DFT-r2SCAN run on trigonal Zn2Cd4SeTe5 (P3m1, No. 156) finished: unit-cell volume = 382.4 Å³, number of atoms in the cell = 12
MACE-MPA-0 (machine-learned potential) run on NbCrGe (P-62m) finished: volume of the unit cell = 134.1 Å³, number of atoms in the cell = 9
DFT (LDA) run on monoclinic Cd3SSeTe (Cm, No. 8) finished: unit-cell volume = 339.0 Å³, number of formula units Z = 2
PET-OMat-S (machine-learned potential) run on α-zirconium finished: volume of the unit cell (2 atoms) = 46.79 Å³
DFT-PBE run on trigonal Ta2NbMoCo8 (P3m1, No. 156) finished: unit cell volume = 150.4 Å³, number of formula units Z = 1, volume per atom = 12.53 Å³
r2SCAN+D3(BJ) run on Ba4Pt8AsP3 (C222) finished: unit cell volume = 837.9 Å³, number of atoms in the cell = 32, volume per atom = 26.18 Å³
r2SCAN+U run on orthorhombic Ac2Cu2O5 (Pbam, No. 55) finished: conventional cell volume (Z = 4) = 484.9 Å³
DFT-r2SCAN run on SmFe2Al (Pmma) finished: volume of the conventional unit cell = 143.0 Å³, number of atoms in the cell = 8, volume per atom = 17.88 Å³
vdW-DF3-opt2 run on Sr4N2Cl5 (Immm) finished: conventional cell volume (22 atoms) = 532.6 Å³
DFT-r2SCAN run on trigonal BiAlTaO6 (P312, No. 149) finished: unit-cell volume = 106.9 Å³, number of atoms in the cell = 9, volume per atom = 11.88 Å³
PET-OMat-S (machine-learned potential) run on tetragonal Y4ZnAl (P4/mmm, No. 123) finished: unit cell volume = 160.0 Å³, number of atoms in the cell = 6
DFT-r2SCAN run on tetragonal Na3Ge (P4_2/mnm, No. 136) finished: unit cell volume = 484.5 Å³, number of atoms in the cell = 16
DFT-r2SCAN run on SrNi2Bi2 (I4/mmm) finished: unit cell volume (Z = 2) = 234.8 Å³
DFT-r2SCAN run on orthorhombic Tl5SbO5 (Cmc2_1, No. 36) finished: conventional cell volume (Z = 8) = 1793 Å³
rigid-ion Morse (force field) run on TiSn3O8 (P3m1) finished: cell volume V = 329.6 Å³, number of formula units Z = 1, volume per atom = 27.46 Å³
DFT-r2SCAN run on monoclinic titanium aluminide (TiAl) (P2/m, No. 10) finished: unit cell volume (6 atoms) = 96.87 Å³
r2SCAN+rVV10 run on monoclinic Mg2GaPN4 (Pc, No. 7) finished: volume of the conventional unit cell (16 atoms) = 175.2 Å³, volume per atom = 10.95 Å³
AM05 run on tetragonal K2SrMgBi2 (P-4m2, No. 115) finished: conventional cell volume = 234.3 Å³, number of formula units Z = 1
DFT-PBEsol run on CdAlBiTe (Cm) finished: unit cell volume = 263.7 Å³, number of atoms in the cell = 8
MACE-MPA-0 (machine-learned potential) run on triclinic ZnHg2Se2Te (P1, No. 1) finished: cell volume (12 atoms) = 363.4 Å³
r2SCAN+rVV10 run on hexagonal BaSn5 (P6/mmm, No. 191) finished: volume of the unit cell = 178.3 Å³, number of atoms in the cell = 6
r2SCANh run on MoAgAsS (R3m) finished: cell volume (hexagonal axes, Z = 3) = 215.6 Å³
vdW-DF-cx run on rhombohedral CdZnSSe (R3m, No. 160) finished: unit-cell volume (hexagonal axes) = 290.7 Å³, number of formula units Z = 3
DFT-PBEsol run on tetragonal Li2CdSiSe4 (I-42m, No. 121) finished: unit cell volume = 374.2 Å³, number of atoms in the cell = 16
PET-OMat-S (machine-learned potential) run on Ag2LaInSi (I4mm) finished: unit cell volume = 224.3 Å³, number of formula units Z = 2
SOGGA11 run on trigonal PdNi3Au3In3 (P3m1, No. 156) finished: volume of the conventional unit cell = 181.2 Å³, number of atoms in the cell = 10
DFT-r2SCAN run on monoclinic sodium tetratitanate (Na2Ti4O9) (P2_1/m, No. 11) finished: unit cell volume = 379.2 Å³, number of atoms in the cell = 30
rVV10 run on triclinic C20H16 (P-1, No. 2) (remark: doubtful: the cell isn't fully relaxed) finished: cell volume (72 atoms) = 643.5 Å³
PET-MAD-S 1.6 (machine-learned potential) run on rhombohedral HgCd3S3Te (R3m, No. 160) finished: volume of the unit cell (hexagonal axes) = 664.5 Å³, number of formula units Z = 3
rev-vdW-DF2 run on monoclinic SnGe3S4 (Pm, No. 6) finished: unit cell volume = 174.8 Å³, number of formula units Z = 1
DFT-PBE run on rock-salt zirconium nitride finished: cell volume = 96.32 Å³, number of formula units Z = 4
rigid-ion Morse (force field) run on rutile-type ZrO2 (P42/mnm) finished: volume of the conventional unit cell (6 atoms) = 76.77 Å³